DFT results

Compound, Space group, Case, Method, Remark, Result
wurtzite germanium carbide, -, at 3 GPa, DFT (PBEsol), -, lowest optical phonon at the zone centre (negative if imaginary) 149.5 cm⁻¹; mean lattice thermal conductivity at 300 K 272.4 W/(m K); lattice thermal conductivity across the c axis at 300 K 277.3 W/(m K); lattice thermal conductivity along the c axis at 300 K 262.7 W/(m K); mean lattice thermal conductivity at 300 K with a single isotope of each element 896.6 W/(m K)
RbLiSiN₂, Cccm, -, hybrid DFT (HSE06), -, magnetic moment 0.00 μB per atom
KTlCl₄, I4₁/a, -, hybrid DFT (HSE06), -, theoretical band gap 3.65 eV
Zr5Ga3, P63/mcm, -, DFT (PBE), -, shear modulus 50 GPa; Young's modulus 131 GPa
Sc₂BC₂, I4/mmm, -, DFT (PBE), -, volume 11.9 Å³ per atom
LiAg₂H₆, P321, -3% biaxial strain parallel to (101̄0), DFT (LDA), -, theoretical band gap 0.00 eV
high-temperature Na₂Ti₃Cl₈, -, -, DFT (PBE), -, density 2.57 g/cm³; energy above competing phases 102 meV/atom; cohesive energy 3.81 eV/atom; states at Fermi level 0.86 per eV per atom
Mg₃Pd₃Sn₂Ge, Imm2, -, DFT (r2SCAN), -, least plasma energy over polarisations 6.19 eV; share of sunlight that a flat surface absorbs 20 %; plasmonic quality −ε1/ε2 at 532 nm 3.39; reflectance at 532 nm 82 %; transmittance of daylight through a film 10 nm thick 67 %; contrast of the reflectance between polarisations at 532 nm 1 points
Fe₂NiB, Pnma, -, PBEsol+DMFT at 600 K with a fixed double counting, -, "magnetic ions' share of the states at the poorer edge of the gap by DMFT, taken as 0 if there is no gap or a wide band sets it 0.0 %; mean lasting moment of the Fe atoms by DMFT 1.2 μB"
CoMoS2Se2, -, "sheet, +3% uniaxial strain in its plane, at right angles to a shortest lattice vector", DFT (PBEsol), -, density of states within about 0.2 eV of the Fermi level 0.552 states/eV per atom; spin polarisation near the Fermi level 54.13 %; largest spin moment on one atom 0.749 μB
LiCoTiBr₆, C2, -, r2SCAN+U, the magnetic order is undecided, magnetic moment 0.00 μB per atom
Tl₂CrCl₅, P4/mmm, -, r2SCAN+U, -, largest atomic moment 2.72 μB; magnetisation 0.00 T; lead of parallel spins over the best other order -17 meV per magnetic atom
Ti₃Be₂B₄C₂, P3̄m1, -, DFT (r2SCAN), -, magnetic moment 0.00 μB per atom
CaHSeI, Ima2, -, G0W0 with spin-orbit coupling, -, theoretical band gap 5.42 eV
tetragonal diplatinum silicide, -, at 6 GPa, SevenNet-l3i5 (machine-learned potential), doubtful: this method may have relaxed the cell to another structure than the given one, lowest optical phonon at the zone centre (negative if imaginary) 136.7 cm⁻¹
SnSiO₄, P2₁, "(001) face, film 9.4 angstroms in thickness", DFT (PBEsol), -, surface ionization energy 8.20 eV